With DFT-r2SCAN, we obtain for Ba2MgGa3Ge4 [P-4m2] a formation energy relative to the convex hull of 67 meV per atom, an atomization energy per atom of 3.42 eV per atom, a DOS at E<sub>F</sub> of 0.26 per eV per atom, an unrenormalised electronic heat capacity coefficient of 6.1 mJ/(mol K²) and a density ρ of 5.67 g/cm3.

With DFT-r2SCAN, we obtain for tetragonal Sr<sub>2</sub>Rh<sub>4</sub>InSn<sub>3</sub> [#115] a formation energy relative to the convex hull of 0.0 meV per atom, an atomization energy per atom of 4.42 eV per atom, a DOS at E<sub>F</sub> of 0.49 per eV per atom, an unrenormalised electronic heat capacity coefficient of 11.6 mJ/(mol K²), a density ρ of 7.92 g/cm3 and a heat of formation with spin-orbit effects included of -0.662 eV per atom.

Calculations on cubic CaAgZnIn [#216] with DFT-r2SCAN yield a formation energy relative to the convex hull of 85 meV per atom, an atomization energy per atom of 2.50 eV per atom, a DOS at E<sub>F</sub> of 0.29 per eV per atom, an unrenormalised electronic heat capacity coefficient of 2.72 mJ/(mol K²) and a density ρ of 6.53 g/cm3.

Calculations on Au<sub>3</sub>In<sub>2</sub> with 3 of 12 Au atoms replaced by Pd and 2 of 8 In atoms by Sb with DFT-r2SCAN yield a relative volume of formation of -2.04 %, an energy of formation ΔE<sub>f</sub> of -0.262 eV/atom and a signed distance to the convex hull of competing phases (negative if stable) of 0.021 eV/atom.